{"formula": "PuAgTlCl5", "sg": "C2/c, no. 15", "xc": "r2SCAN+U", "6s-projected electron count per Tl site in the occupied bands": 2.0, "centroid of the occupied Tl 6s PDOS (E_VBM = 0) [eV]": -3.88, "6p-projected electron count per Tl site in the occupied bands": 0.6, "4d-projected electron count per Ag site in the occupied bands": 9.9, "centroid of the occupied Ag 4d PDOS (E_VBM = 0) [eV]": -2.10, "6d-projected electron count per Pu site in the occupied bands": 1.7}
{"formula": "KCs3F4", "sg": "Cmmm, no. 65", "xc": "DFT-r2SCAN", "electron effective mass for density of states calculations [m0]": 0.53, "effective density of states for electrons at room temperature [cm⁻³]": 9.7e+18, "gap to the next-higher conduction band [eV]": 0.19, "valence-band hole effective mass [m0]": 2.2, "density-of-states mass m_d* for holes [m0]": 8.7, "300 K effective density of valence-band states N_V [cm⁻³]": 6.4e+20}
{"formula": "Au2Pd4Cr", "sg": "P1, no. 1", "xc": "DFT-r2SCAN", "magnitude of the Cr spin magnetic moment with spin-orbit coupling [μB]": 3.48}
{"formula": "MnCsF6", "sg": "R-3m, no. 166", "xc": "MS2", "remark": "doubtful: the average over energy may be far from the value at the Fermi level itself, and can even change the other way", "near-Fermi-level density of states (DOS, window half-width ≈ 0.2 eV) [states/eV per atom]": 0.619}
{"formula": "Al8Cd8Sb7AsTe8(2-15) slab", "sg": "P1, no. 1", "xc": "DFT-r2SCAN", "E_surf [J/m^2]": 0.42}
{"formula": "InZrY", "sg": "P63/mmc, no. 194", "xc": "DFT-r2SCAN", "calculated energy band gap [eV]": 0.00}
{"formula": "B19 PtNb", "xc": "DFT (LDA)", "formation enthalpy [eV per atom]": -0.67}
{"formula": "alpha-Mg2V2O7", "sg": "P21/c", "xc": "r2SCAN shifted to the HSE06 gap", "n(589 nm) at 37° from the a axis": 2.01, "principal index of refraction at λ = 589 nm with vibration direction 48° from c": 2.06, "n_b(589 nm)": 2.08}
{"formula": "Sr0.5Pb0.5TiO3/NaSbO3 on CaTiO3(001)", "xc": "a dielectric-dependent hybrid+SOC", "remark": "this method failed a lab check: barrier for electrons", "band offset CBM(NaSbO3) − CBM(Sr0.5Pb0.5TiO3) [eV]": -0.844}
{"formula": "MgMo3S4", "sg": "P-1", "case": "interstitial H", "xc": "DFT-HSE06", "ε(+/-) − E_v [eV]": 1.59, "E_c − ε(+/-) [eV]": 0.30}
{"formula": "Ni8BP2", "sg": "C2/m, no. 12", "xc": "DFT-r2SCAN", "zz component of the B electric-field-gradient tensor in its principal axis system [×10²¹ V/m²]": -0.29, "B quadrupolar asymmetry parameter η_Q": 0.19, "unsigned quadrupole coupling constant (QCC) of B [MHz]": 0.281, "highest NQR transition frequency for B [MHz]": 0.141, "zz component of the P electric-field-gradient tensor in its principal axis system [×10²¹ V/m²]": -1.63, "P quadrupolar asymmetry parameter η_Q": 0.17}
{"formula": "GaCuU", "sg": "P63/mmc, no. 194", "xc": "DFT-r2SCAN", "unscreened plasma energy of the conduction electrons [eV]": 2.66, "lowest plasmon excitation energy [eV]": 14.86, "solar absorptance at zero transmittance [%]": 42, "VLT (10 nm film) [%]": 18, "average interband ε₂ between 800 and 2500 nm": 42}
{"formula": "NaAgUS3", "sg": "P21/m", "xc": "DFT-r2SCAN", "spontaneous magnetization [T]": 0.16}
{"formula": "C14H17N3O4S", "sg": "P-1, no. 2", "xc": "r2SCAN+rVV10", "formation energy relative to the convex hull [meV/atom]": 229, "E_coh [eV per atom]": 4.75, "density [g cm⁻³]": 1.50}
{"formula": "Sn2Zn2SrLa", "sg": "P-3m1, no. 164", "xc": "PET-OMat-S (machine-learned potential)", "formation enthalpy [eV per atom]": -0.59}
{"formula": "Sr2Au2GeSi", "sg": "P4mm", "case": "on the lattice of Sr2Rh2GeSi", "xc": "OFR2", "near-Fermi-level density of states (DOS, window half-width ≈ 0.2 eV) [states/eV per atom]": 0.442}
{"formula": "Ag2NdBa2", "sg": "P4/mbm, no. 127", "xc": "DFT-PBEsol", "shear modulus of elasticity [GPa]": 12, "Young modulus [GPa]": 33}
{"formula": "NiNbTiSi3", "sg": "Amm2, no. 38", "xc": "DFT-HSE06", "near-Fermi-level density of states (DOS, window half-width ≈ 0.2 eV) [states/eV per atom]": 0.394}
{"formula": "Sn6NiCo", "sg": "C2/m, no. 12", "xc": "DFT-r2SCAN", "unsigned quadrupole coupling constant (QCC) of Ni [MHz]": 5.39, "highest NQR transition frequency for Ni [MHz]": 2.70}
{"formula": "VLi3Te4", "sg": "P-43m, no. 215", "xc": "DFT-PBEsol", "remark": "without LO-TO splitting", "highest optical phonon frequency at Γ [cm-1]": 382}
{"formula": "Y2O6Se", "sg": "I41/acd, no. 142", "xc": "DFT-r2SCAN", "phonon cut-off frequency ν_max [cm-1]": 923, "phonon band centre [cm-1]": 379, "T_D derived from the average phonon frequency [K]": 728, "max. phononic bandgap width [cm-1]": 192, "energy of zero-point lattice vibrations [meV/atom]": 70.6, "constant-volume specific heat capacity at 298 K [J/(g K)]": 0.474}
{"formula": "AlWV", "sg": "Cmcm, no. 63", "xc": "DFT-r2SCAN", "interband imaginary permittivity ε″ at 0.5 eV": 63, "interband imaginary permittivity ε″ at 0.75 eV": 56, "interband imaginary permittivity ε″ at 1 eV": 37, "interband imaginary permittivity ε″ at 1.25 eV": 32, "interband imaginary permittivity ε″ at 1.5 eV": 27, "interband imaginary permittivity ε″ at 2 eV": 28}
{"formula": "V3IrO9", "sg": "C2/c, no. 15", "case": "Ir_V, site multiplicity 4, Wyckoff letter e, coordinates 0 0.47 0.25", "xc": "DFT-HSE06", "remark": "further charges may be stable", "ε(0/-) − E_v [eV]": 1.16, "E_c − ε(0/-) [eV]": 0.51}
{"formula": "PuRbF6", "sg": "R-3, no. 148", "xc": "r2SCAN+U", "formation enthalpy [eV per atom]": -3.37}
{"formula": "Zn3Cs2O4", "sg": "Ibam, no. 72", "case": "T/K = 300", "xc": "DFT-r2SCAN", "median v_g of heat-carrying phonons along the κ_max direction [km/s]": 1.6, "median τ_ph (heat carriers, highest-κ direction) [ps]": 2.8}
{"formula": "Cd2PtLi", "sg": "Fm-3m, no. 225", "xc": "DFT-r2SCAN", "calculated energy band gap [eV]": 0.00}
{"formula": "In2LaGe2", "sg": "P-3m1, no. 164", "xc": "DFT-r2SCAN", "bare plasma frequency ω_pl [eV]": 3.62, "root-mean-square Fermi velocity [×10⁵ m/s]": 5.90, "electrical resistivity times electron MFP [×10⁻¹⁶ Ω m²]": 24.2, "minimum plasma energy ħω_p [eV]": 1.47, "highest plasma frequency ω_p in any direction [eV]": 4.31, "resistivity–mean free path product along the best axis [×10⁻¹⁶ Ω m²]": 17.6}
{"formula": "Pd2CaP4", "sg": "I4/mmm, no. 139", "case": "lattice fixed to that of BaPd2P4", "xc": "DFT-r2SCAN", "wavenumber of the lowest-lying optical phonon at the Brillouin zone centre (negative if imaginary) [cm-1]": 18.60}
{"formula": "Ba6O5Se", "sg": "C2/m, no. 12", "xc": "DFT-r2SCAN", "electron effective mass for density of states calculations [m0]": 0.73, "effective density of states for electrons at room temperature [cm⁻³]": 1.5e+19, "gap to the next-higher conduction band [eV]": 0.72, "valence-band hole effective mass [m0]": 1.1, "density-of-states mass m_d* for holes [m0]": 4.9, "300 K effective density of valence-band states N_V [cm⁻³]": 2.7e+20}
{"formula": "V2SnBr6", "sg": "P-1, no. 2", "xc": "r2SCAN+rVV10", "density [g cm⁻³]": 4.46, "E_coh [eV per atom]": 3.52}
{"formula": "InMnLaTe3", "sg": "Pnma, no. 62", "xc": "r2SCAN+rVV10", "formation energy relative to the convex hull [meV/atom]": 79, "E_coh [eV per atom]": 3.97, "density [g cm⁻³]": 5.98, "E_form (SOC) [eV per atom]": -0.988}
{"formula": "CrAlNiO4", "sg": "P41, no. 76", "xc": "r2SCAN+U", "formation energy relative to the convex hull [meV/atom]": 35, "density [g cm⁻³]": 4.85}